r2SCAN+rVV10 gives C$_{4}$H$_{5}$N$_{9}$Zn (space group P2$_{1}$/c, #14) a bulk elastic modulus of 16 GPa. PET-OMat-S (machine-learned potential) predicts that ordered FeTe$_{0.25}$Se$_{0.75}$S (space group Cm, #8) has a bulk elastic modulus of 129 GPa. r2SCAN meta-GGA predicts that Sc$_{2}$Mg$_{3}$In (space group Fmmm, #69) has a bulk elastic modulus of 54 GPa. r2SCAN+rVV10 predicts that LaPtSb (space group P63/mmc) has a bulk elastic modulus of 99 GPa. r2SCAN meta-GGA gives Cu$_{2}$HgSiSe$_{3}$S (space group Cm, #8) a bulk elastic modulus of 69 GPa. r2SCAN meta-GGA gives LiCu$_{2}$Al (space group Fm$\bar{3}$m, #225) a bulk elastic modulus of 99 GPa. PET-OMat-S (machine-learned potential) gives YMn2O6 (space group No. 162) a bulk elastic modulus of 144 GPa. r2SCAN meta-GGA gives Ho$_{3}$Ag$_{3}$Ga$_{8}$ (space group Immm, #71) a bulk elastic modulus of 91 GPa. r2SCAN meta-GGA gives LaMg$_{6}$Zn$_{6}$ (space group Immm, #71) a bulk elastic modulus of 59 GPa. DFT (PBEsol) predicts that Sc$_{10}$Ti$_{13}$N$_{27}$ (space group C2/m, #12) has a bulk elastic modulus of 199 GPa. DFT (PBEsol) predicts that In2STe2 (space group Imm2) has a bulk elastic modulus of 22 GPa. HSE06 hybrid DFT gives Ag$_{2}$SbGaO$_{4}$ (space group P$\bar{3}$m1, #164) a bulk elastic modulus of 113 GPa. r2SCAN meta-GGA predicts that Zr$_{4}$Ru$_{2}$In$_{5}$ (space group P2/m, #10) has a bulk elastic modulus of 100 GPa. vdW-DF2 gives MnSiO$_{3}$ clinopyroxene a bulk elastic modulus of 68 GPa. In the lab, it shows a bulk modulus of 102 GPa (clinopyroxene P21/c). r2SCAN meta-GGA predicts that Hf$_{3}$V$_{4}$N$_{8}$ (space group P6$_{3}$/mmc, #194) has a bulk elastic modulus of 269 GPa. r2SCAN meta-GGA gives KAuO2 (space group Cmce) a bulk elastic modulus of 44 GPa. DFT (PBEsol) gives Ba$_{2}$NiGe (space group R3m, #160) a bulk elastic modulus of 16 GPa. MACE-MPA-0 (machine-learned potential) predicts that MgLuPt$_{2}$Al$_{2}$ (space group P$\bar{3}$m1, #164) has a bulk elastic modulus of 101 GPa. LC-ωPBE+SOC gives Sr2AuP (space group R3m) a bulk elastic modulus of 31 GPa. r2SCAN meta-GGA predicts that Sc2ZrNiCu2Al3 (space group Amm2) has a bulk elastic modulus of 117 GPa. EAM (force field) predicts that FeCoPt4Ni6 (space group Immm) has a bulk elastic modulus of 201 GPa. r2SCAN+rVV10 gives Rb$_{2}$TeBr$_{2}$Cl$_{4}$ (space group I4/m, #87) a bulk elastic modulus of 16 GPa. r2SCAN meta-GGA gives LaYO$_{3}$ (space group Imma, #74) a bulk elastic modulus of 136 GPa. r2SCAN meta-GGA gives Hf$_{2}$Ga (space group I4/mcm, #140) a bulk elastic modulus of 125 GPa. r2SCAN meta-GGA gives TaFeGe (space group Pnma, #62) a bulk elastic modulus of 185 GPa. r2SCAN meta-GGA gives Tl3Ga9O2S13 (space group P-6) a bulk elastic modulus of 38 GPa. r2SCAN+rVV10 predicts that Bi (space group Im$\bar{3}$m, #229) has a bulk elastic modulus of 60 GPa. As measured, Bi (R-3m) has a bulk modulus of 32 GPa (298 K). r2SCAN+rVV10 predicts that C$_{15}$H$_{12}$BrNO (space group P2$_{1}$, #4) has a bulk elastic modulus of 12 GPa. r2SCAN meta-GGA predicts that Ti$_{2}$GaSi$_{3}$ (space group Amm2, #38) has a bulk elastic modulus of 134 GPa. r2SCAN meta-GGA gives Li$_{5}$NbO$_{5}$ (space group C2/c, #15) a bulk elastic modulus of 82 GPa. MACE-MPA-0 (machine-learned potential) gives CaRh$_{2}$O$_{6}$ (space group P$\bar{3}$1m, #162) a bulk elastic modulus of 93 GPa. SOGGA11 predicts that LiBSe$_{2}$ (space group I$\bar{4}$2d, #122) has a bulk elastic modulus of 65 GPa.